First-principles data

compound & space group & case & method & remark & E$_{bind}$ (La$_{\mathrm{Hf}}$′ + Si$_{\mathrm{Hf}}$′′ → (La$_{\mathrm{Hf}}$–Si$_{\mathrm{Hf}}$)′′′, energy released on pairing) [eV] \\
\hline
hafnium oxide (HfO$_2$) & #29 & La–Si defect pair (LaHf–SiHf) & PBE0 & some electrons of La_Hf–Si_Hf(-3) may be the host's own & 0.11 \\